crystal & symmetry & functional & result \\
\hline
Y2Rh3Ir2B4 & Fmmm & DFT (r2SCAN) & unscreened Drude plasma energy 3.01 eV; smallest principal Drude plasma energy ħω_p 2.37 eV; energy of the lowest plasmon mode 14.07 eV; solar absorptance α$_s$ (opaque) 48 %; light transmittance τ$_v$ of a 10 nm layer 24 %; bandwidth of hyperbolic dispersion 0.00 eV \\
MoRu3 & Pmm2 & DFT (r2SCAN) & unscreened Drude plasma energy 6.81 eV; smallest principal Drude plasma energy ħω_p 6.18 eV; energy of the lowest plasmon mode 11.11 eV; plasmonic figure of merit −ε′/ε″ at 633 nm 0.00; solar absorptance α$_s$ (opaque) 30 %; light transmittance τ$_v$ of a 10 nm layer 8 % \\
Ca$_2$Au$_7$Ga$_2$ & C2/m & DFT (r2SCAN) & unscreened Drude plasma energy 5.24 eV; smallest principal Drude plasma energy ħω_p 3.77 eV; energy of the lowest plasmon mode 10.17 eV; plasmonic figure of merit −ε′/ε″ at 633 nm 1.0; solar absorptance α$_s$ (opaque) 29 %; light transmittance τ$_v$ of a 10 nm layer 37 % \\
NbPt$_{12}$In$_3$ & P4/mmm & DFT (r2SCAN) & unscreened Drude plasma energy 2.88 eV; smallest principal Drude plasma energy ħω_p 2.67 eV; energy of the lowest plasmon mode 23.21 eV; solar absorptance α$_s$ (opaque) 38 %; light transmittance τ$_v$ of a 10 nm layer 12 %; bandwidth of hyperbolic dispersion 0.00 eV \\
NbVMoRu & F$\bar{4}$3m & DFT (r2SCAN) & unscreened Drude plasma energy 3.45 eV; energy of the lowest plasmon mode 10.89 eV; plasmonic figure of merit −ε′/ε″ at 633 nm 0.06; solar absorptance α$_s$ (opaque) 33 %; light transmittance τ$_v$ of a 10 nm layer 12 %; mean interband ε″ (800–2500 nm) 75 \\
Ca$_3$AuGa$_3$Sn$_2$ & P$\bar{6}$2m & DFT (r2SCAN) & unscreened Drude plasma energy 3.17 eV; smallest principal Drude plasma energy ħω_p 2.97 eV; energy of the lowest plasmon mode 13.28 eV; plasmonic figure of merit −ε′/ε″ at 633 nm 0.08; solar absorptance α$_s$ (opaque) 39 %; light transmittance τ$_v$ of a 10 nm layer 16 % \\
YPt2Cu3 & P6/mmm & DFT (r2SCAN) & unscreened Drude plasma energy 4.78 eV; smallest principal Drude plasma energy ħω_p 4.17 eV; plasmonic figure of merit −ε′/ε″ at 633 nm 0.48; solar absorptance α$_s$ (opaque) 34 %; light transmittance τ$_v$ of a 10 nm layer 32 %; bandwidth of hyperbolic dispersion 0.00 eV \\
La$_3$Pd$_2$Ga$_3$ & P$\bar{6}$2m & DFT (r2SCAN) & unscreened Drude plasma energy 3.69 eV; smallest principal Drude plasma energy ħω_p 2.90 eV; energy of the lowest plasmon mode 12.68 eV; plasmonic figure of merit −ε′/ε″ at 633 nm 0.52; solar absorptance α$_s$ (opaque) 38 %; light transmittance τ$_v$ of a 10 nm layer 29 % \\
MgCu$_2$Au$_6$ & C2/m & DFT (r2SCAN) & unscreened Drude plasma energy 7.11 eV; smallest principal Drude plasma energy ħω_p 6.34 eV; plasmonic figure of merit −ε′/ε″ at 633 nm 2.3; solar absorptance α$_s$ (opaque) 22 %; light transmittance τ$_v$ of a 10 nm layer 46 %; bandwidth of hyperbolic dispersion 0.00 eV \\
Ca$_2$Ni$_3$Rh & R$\bar{3}$m & DFT (r2SCAN) & unscreened Drude plasma energy 3.31 eV; smallest principal Drude plasma energy ħω_p 3.08 eV; energy of the lowest plasmon mode 9.34 eV; plasmonic figure of merit −ε′/ε″ at 633 nm 0.47; solar absorptance α$_s$ (opaque) 37 %; light transmittance τ$_v$ of a 10 nm layer 30 % \\
Mo2Rh9Zn & P4/mmm & DFT (r2SCAN) & unscreened Drude plasma energy 4.96 eV; smallest principal Drude plasma energy ħω_p 3.97 eV; energy of the lowest plasmon mode 9.89 eV; plasmonic figure of merit −ε′/ε″ at 633 nm 0.15; solar absorptance α$_s$ (opaque) 28 %; light transmittance τ$_v$ of a 10 nm layer 6 % \\
Ba$_2$CaMg$_3$Sn$_4$ & P$\bar{4}$m2 & DFT (r2SCAN) & unscreened Drude plasma energy 3.56 eV; smallest principal Drude plasma energy ħω_p 0.47 eV; energy of the lowest plasmon mode 10.89 eV; solar absorptance α$_s$ (opaque) 50 %; light transmittance τ$_v$ of a 10 nm layer 25 %; bandwidth of hyperbolic dispersion 0.80 eV \\